Calculated properties

Compound, Symmetry, Method, Remark, Result
B2NP, P3m1, rVV10, -, volume of the unit cell (4 atoms) 35.87 Å³
Co2Fe, P-6m2, EAM (force field), -, volume of the unit cell 67.26 Å³; number of formula units Z 2
K6O2Te, P-31m, DFT (r2SCAN), -, volume of the unit cell 309.7 Å³; number of atoms in the cell 9; volume per atom 34.42 Å³
NbSrF7, P2_1/m, DFT (r2SCAN), -, volume of the unit cell (18 atoms) 235.4 Å³; volume per atom 13.08 Å³
alpha-GaAgO2, R-3m, MS2, -, volume of the unit cell (hexagonal axes) 143.5 Å³; number of atoms in the cell 12
rock salt PbTe, -, DFT-PBEsol, -, volume of the unit cell (8 atoms) 266.6 Å³; volume per atom 33.32 Å³
Zn3Pt6CoNi2, C2/m, MACE-MPA-0 (machine-learned potential), -, volume of the unit cell 335.3 Å³; number of formula units Z 2
Pt2PbSrBa2O6, Cm, DFT (r2SCAN), -, volume of the unit cell 399.2 Å³; number of formula units Z 2
Re3S2Br5, R3, r2SCAN+rVV10, -, volume of the unit cell (hexagonal axes) 1753 Å³; number of formula units Z 6
C6H18Cl4P2Re, P21/c, r2SCAN+rVV10, -, volume of the unit cell (Z = 2) 706.2 Å³; volume per atom 11.39 Å³
NiFeSiO4, Pnma, r2SCAN+U, -, volume of the unit cell 297.6 Å³; number of formula units Z 4
HgCdSSe, R3m, DFT-PBE, -, volume of the unit cell (hexagonal axes) 344.4 Å³; number of formula units Z 3
YScSn2, Pm, DFT (r2SCAN), -, volume of the unit cell (Z = 1) 103.0 Å³; volume per atom 25.75 Å³
MnKAs, P4/nmm, rev-vdW-DF2, not the ground state, volume of the unit cell (6 atoms) 156.3 Å³; volume per atom 26.05 Å³
Co3Cr, Pm-3m, rVV10, -, volume of the unit cell 42.83 Å³; number of formula units Z 1; volume per atom 10.71 Å³
MnLiCsTe2, I-4m2, PET-OMat-S (machine-learned potential), not the ground state, volume of the unit cell (10 atoms) 334.6 Å³
BiCa2I, R-3m, PET-MAD-S 1.6 (machine-learned potential), -, "volume of the unit cell (hexagonal axes, Z = 3) 426.2 Å³"
wurtzite InN, P6_3mc, LAK, -, volume of the unit cell 64.69 Å³; number of atoms in the cell 4
MgTi2Ta, Cmmm, BEEF-vdW, -, volume of the unit cell 149.3 Å³; number of formula units Z 2
Fe2Rb2As2O7, Imm2, PBE+U, -, volume of the unit cell (26 atoms) 529.1 Å³; volume per atom 20.35 Å³
IrPdGeSi, Pm, SevenNet-0 (machine-learned potential), -, volume of the unit cell (Z = 2) 125.7 Å³
ZrSi4C2Ge3, Imm2, hybrid DFT (HSE06), -, volume of the unit cell 337.1 Å³; number of formula units Z 2
ZnSb2Br2, R-3m, rev-vdW-DF2, -, volume of the unit cell (hexagonal axes) 454.1 Å³; number of atoms in the cell 15
GaAl3SbAs3, P3m1, GFN1-xTB (tight binding), -, volume of the unit cell 185.5 Å³; number of atoms in the cell 8
Al2Mg3P4, P-42m, DFT (r2SCAN), -, volume of the unit cell (9 atoms) 190.1 Å³
Hf2Ni4ZnAl, P-3m1, DFT (LDA), -, volume of the unit cell (8 atoms) 107.5 Å³; volume per atom 13.44 Å³
Zn3Cd2S5, R3m, DFT-PBEsol, -, volume of the unit cell (hexagonal axes) 640.7 Å³; number of atoms in the cell 30
MoSi2-type CuHf2, I4/mmm, DFT (r2SCAN), -, volume of the unit cell (6 atoms) 110.7 Å³
ZnTeO3, Pnma, hybrid DFT (HSE06), -, volume of the unit cell (20 atoms) 246.6 Å³; volume per atom 12.33 Å³
Ga4PN3, Cm, PET-OMAD-S (machine-learned potential), -, volume of the unit cell 218.0 Å³; number of formula units Z 2
Pd2LaP2, I4/mmm, rVV10, -, volume of the unit cell 183.4 Å³; number of formula units Z 2
Ga2In2SeTe3, Pmm2, DFT (r2SCAN), -, volume of the unit cell 213.5 Å³; number of formula units Z 1; volume per atom 26.69 Å³